Computed values

Ba1 In2 O7 Pr2 (space group #136) | r2SCAN (remark: 4f levels left out) | energy above the hull (EAH) 0.0 meV per atom | mass density 6.96 g cm⁻³
Ca1 O6 Ta1 U1 (space group #163) | r2SCAN+U | energy above the hull (EAH) 65 meV per atom | mass density 7.15 g cm⁻³
C₁₆H₁₅N₃ (space group #2) | r2SCAN+rVV10 | energy above the hull (EAH) 169 meV per atom | crystal binding energy relative to isolated atoms 5.10 eV/atom | mass density 1.39 g cm⁻³
C26H22N4O6 (space group P-1) | r2SCAN+rVV10 | energy above the hull (EAH) 231 meV per atom | crystal binding energy relative to isolated atoms 5.16 eV/atom | mass density 1.54 g cm⁻³
RbLiTl2Cl8 (space group R32) | r2SCAN+rVV10 | energy above the hull (EAH) 68 meV per atom | crystal binding energy relative to isolated atoms 2.79 eV/atom | mass density 3.88 g cm⁻³ | energy of formation including the spin-orbit interaction -1.313 eV/atom
F2 Na1 O2 Sb1 (space group #14) | r2SCAN | energy above the hull (EAH) 0.0 meV per atom | crystal binding energy relative to isolated atoms 4.11 eV/atom | mass density 4.71 g cm⁻³ | energy of formation including the spin-orbit interaction -2.258 eV/atom
C₁₈H₁₅ISn (space group #2) | r2SCAN+rVV10 | energy above the hull (EAH) 195 meV per atom | crystal binding energy relative to isolated atoms 5.07 eV/atom | mass density 1.97 g cm⁻³ | energy of formation including the spin-orbit interaction 0.035 eV/atom
F5 In3 O2 (space group #62) | r2SCAN | energy above the hull (EAH) 9 meV per atom | crystal binding energy relative to isolated atoms 4.22 eV/atom | mass density 6.70 g cm⁻³
In2 O1 Ti6 (space group #225) | r2SCAN | energy above the hull (EAH) 29 meV per atom | crystal binding energy relative to isolated atoms 4.78 eV/atom | mass density 6.13 g cm⁻³
C10H12CuN6S2 (space group P21/c) | r2SCAN+rVV10 | energy above the hull (EAH) 213 meV per atom | crystal binding energy relative to isolated atoms 4.66 eV/atom | mass density 1.74 g cm⁻³
Br2 I1 Sc2 (space group #12) | r2SCAN+rVV10 | energy above the hull (EAH) 12 meV per atom | crystal binding energy relative to isolated atoms 4.03 eV/atom | mass density 4.17 g cm⁻³ | energy of formation including the spin-orbit interaction -1.455 eV/atom
F5 Ge1 V1 (space group #15) | r2SCAN+U | energy above the hull (EAH) 35 meV per atom | mass density 3.68 g cm⁻³
Sc1 Te6 Y3 (space group #148) | r2SCAN+rVV10 | energy above the hull (EAH) 84 meV per atom | crystal binding energy relative to isolated atoms 4.77 eV/atom | mass density 5.18 g cm⁻³ | energy of formation including the spin-orbit interaction -1.531 eV/atom
K1 Se3 Sn1 (space group #2) | r2SCAN+rVV10 | energy above the hull (EAH) 24 meV per atom | crystal binding energy relative to isolated atoms 3.25 eV/atom | mass density 4.29 g cm⁻³ | energy of formation including the spin-orbit interaction -0.752 eV/atom
C₇H₅N₄Tl (space group #15) | r2SCAN+rVV10 | energy above the hull (EAH) 243 meV per atom | crystal binding energy relative to isolated atoms 5.05 eV/atom | mass density 3.05 g cm⁻³ | energy of formation including the spin-orbit interaction 0.092 eV/atom
Cl6 Fr1 Pu2 (space group #12) | r2SCAN+rVV10 | energy above the hull (EAH) 56 meV per atom | mass density 4.53 g cm⁻³ | energy of formation including the spin-orbit interaction -2.345 eV/atom